DFT results

We ran r2SCAN with HSE06 band edges on a F interstitial in rhombohedral RhF3 (rhodium trifluoride) (R-3c, No. 167) (at the allowed chemical potentials that minimize its formation energy) and found that its formation energy at the VBM for charge state -1 is 4.55 eV.

We ran r2SCAN with HSE06 band edges on an O vacancy defect in monoclinic SrTiSiO5 (C2/c, No. 15) (Wyckoff site 8f, x = 0.19, y = 0.43, z = 0.9, optimal growth conditions for forming this defect) (remark: further charges may be stable) and found that its formation energy at the VBM for charge state +2 is -6.92 eV.

We ran r2SCAN with HSE06 band edges on an Er vacancy defect in monoclinic NaErO2 (C2/c, No. 15) (Wyckoff position 4e (0, 0.31, 0.25), at the chemical potential limit most favorable to the defect) (remark: further charges may be stable) and found that its formation energy at the VBM for charge state -3 is 9.30 eV.

When Sb substituting for Ge in tetragonal Zn2GeSiN4 (I-4, No. 82) (chemical potentials set by the host's decomposition products) is calculated with r2SCAN with HSE06 band edges, the formation energy at the VBM for charge state +1 is 0.26 eV.

We ran r2SCAN with HSE06 band edges on a S-on-As antisite defect in triclinic Cu6As4S9 (P1, No. 1) (lattice site 1a (0.87 0.29 0.37), growth environment most favourable for its incorporation) (remark: further charges may be stable) and found that its formation energy at the VBM for charge state 0 is 1.64 eV and its formation energy at the VBM for charge state -1 is 1.73 eV.

When Li on Ag's site in AgI3O8 (Pnc2) (site 2a at 0 0 0, in equilibrium with the phases into which the crystal would decompose) is calculated with r2SCAN with HSE06 band edges, the formation energy at the VBM for charge state 0 is 0.18 eV, the formation energy at the VBM for charge state -1 is 3.01 eV and the formation energy at the VBM for charge state -2 is 4.51 eV.

We ran r2SCAN+rVV10 with HSE06 band edges on a S-on-Si antisite defect in monoclinic Ge2SiS4 (P2_1/c, No. 14) (at the allowed chemical potentials that minimize its formation energy) and found that its formation energy at the VBM for charge state +2 is 1.29 eV, its formation energy at the VBM for charge state +1 is 2.59 eV, its formation energy at the VBM for charge state 0 is 3.02 eV, its formation energy at the VBM for charge state -1 is 4.15 eV and its formation energy at the VBM for charge state -2 is 5.83 eV.

We ran r2SCAN with HSE06 band edges on a La vacancy defect in hexagonal LaHPo (P-6m2, No. 187) (at the allowed chemical potentials that minimize its formation energy) and found that its formation energy at the VBM for charge state -3 is 8.40 eV.

When Cl substituting for O in thortveitite-type scandium pyrogermanate (2c site (0, 0, 0.5), most favorable growth conditions for this defect) is calculated with r2SCAN with HSE06 band edges (remark: further charges may be stable; The perfect crystal gains by a distortion that a defect or a carrier set off in another calculation, so it is probably unstable at 0 K, and these numbers are for the undistorted form), the formation energy at the VBM for charge state +1 is -2.30 eV.

When S on O's site in Li2O (Fm-3m) (in the growth that favours it most) is calculated with r2SCAN with HSE06 band edges, the formation energy at the VBM for charge state +1 is 0.92 eV and the formation energy at the VBM for charge state 0 is 2.05 eV.

We ran r2SCAN with HSE06 band edges on N on O's site in Ba2HfO4 (I4/mmm) (site 4c at 0 0.5 0, in the growth that favours it most) and found that its formation energy at the VBM for charge state 0 is 1.64 eV and its formation energy at the VBM for charge state -1 is 3.60 eV.

We ran r2SCAN with HSE06 band edges on a Cu-on-Hg antisite defect in aktashite (Cu6Hg3As4S12) (at the allowed chemical potentials that minimize its formation energy) and found that its formation energy at the VBM for charge state 0 is 0.33 eV, its formation energy at the VBM for charge state -1 is 0.37 eV, its formation energy at the VBM for charge state -2 is 2.01 eV and its formation energy at the VBM for charge state -3 is 3.22 eV.

When N substituting for O in monoclinic Ga2Si2O7 (P2_1/c, No. 14) (Wyckoff position 4e (0.1, 0.21, 0.31), at the chemical potential limit most favorable to the defect) is calculated with r2SCAN with HSE06 band edges (remark: further charges may be stable), the formation energy at the VBM for charge state 0 is 2.52 eV and the formation energy at the VBM for charge state -1 is 5.42 eV.

When Mg on Y's site in orthorhombic Y2W3O12 (Pbcn) (in the growth that favours it most) is calculated with r2SCAN with HSE06 band edges (remark: further charges may be stable), the formation energy at the VBM for charge state 0 is 2.65 eV and the formation energy at the VBM for charge state -1 is 4.30 eV.

We ran r2SCAN with HSE06 band edges on C substituting for O in orthorhombic Li5AlO4 (pentalithium aluminate) (Pbca, No. 61) (8c site (0.01, 0.51, 0.75), most favorable growth conditions for this defect) (remark: further charges may be stable) and found that its formation energy at the VBM for charge state +1 is 1.20 eV, its formation energy at the VBM for charge state 0 is 3.42 eV, its formation energy at the VBM for charge state -1 is 7.81 eV and its formation energy at the VBM for charge state -2 is 13.55 eV.

We ran r2SCAN with HSE06 band edges on a Mg vacancy defect in ilmenite-type magnesium metagermanate (at the allowed chemical potentials that minimize its formation energy) (remark: further charges may be stable) and found that its formation energy at the VBM for charge state +2 is 2.00 eV, its formation energy at the VBM for charge state +1 is 3.29 eV, its formation energy at the VBM for charge state 0 is 4.73 eV, its formation energy at the VBM for charge state -1 is 5.64 eV and its formation energy at the VBM for charge state -2 is 7.94 eV.

When interstitial H in wurtsalt ZnZrN2 (at the allowed chemical potentials that minimize its formation energy) is calculated with r2SCAN with HSE06 band edges, the formation energy at the VBM for charge state +1 is -0.74 eV and the formation energy at the VBM for charge state -1 is 3.86 eV.

When a Zn interstitial in monoclinic AgZnPO4 (silver zinc phosphate) (P2_1/c, No. 14) (at the allowed chemical potentials that minimize its formation energy) is calculated with r2SCAN with HSE06 band edges (remark: further charges may be stable), the formation energy at the VBM for charge state 0 is 3.40 eV.

We ran r2SCAN with HSE06 band edges on Pr substituting for Sr in monoclinic Sr2In2O5 (C2/m, No. 12) (at the allowed chemical potentials that minimize its formation energy) and found that its formation energy at the VBM for charge state +1 is -2.32 eV and its formation energy at the VBM for charge state 0 is 0.69 eV.

When a S interstitial in monoclinic BiScS3 (P2_1/m, No. 11) (at the allowed chemical potentials that minimize its formation energy) is calculated with r2SCAN+rVV10 with HSE06 band edges (remark: further charges may be stable), the formation energy at the VBM for charge state +4 is -0.13 eV, the formation energy at the VBM for charge state +3 is 0.01 eV, the formation energy at the VBM for charge state +2 is -0.23 eV, the formation energy at the VBM for charge state +1 is 0.99 eV, the formation energy at the VBM for charge state 0 is 0.75 eV and the formation energy at the VBM for charge state -2 is 3.32 eV.

When Co substituting for Nd in rhombohedral TlNdS2 (R-3m, No. 166) (at the allowed chemical potentials that minimize its formation energy) is calculated with r2SCAN+rVV10 with HSE06 band edges (remark: further charges may be stable), the formation energy at the VBM for charge state -1 is 2.13 eV, the formation energy at the VBM for charge state -2 is 3.10 eV, the formation energy at the VBM for charge state -3 is 5.50 eV and the formation energy at the VBM for charge state -4 is 8.11 eV.

When interstitial Li in Ca2Ge (Fm-3m) (in the growth that favours it most) is calculated with r2SCAN with HSE06 band edges, the formation energy at the VBM for charge state +1 is -0.83 eV and the formation energy at the VBM for charge state 0 is 0.17 eV.

We ran r2SCAN with HSE06 band edges on interstitial H in CdAl4As4Se (R3m) (in the growth that favours it most) and found that its formation energy at the VBM for charge state +1 is 0.70 eV, its formation energy at the VBM for charge state 0 is 2.76 eV and its formation energy at the VBM for charge state -1 is 2.96 eV.

We ran r2SCAN with HSE06 band edges on N on S's site in Y3GaS6 (Cmc21) (site 8b at 0.16 0.23 0.8, in the growth that favours it most) and found that its formation energy at the VBM for charge state +1 is 1.81 eV, its formation energy at the VBM for charge state 0 is 2.85 eV and its formation energy at the VBM for charge state -1 is 3.47 eV.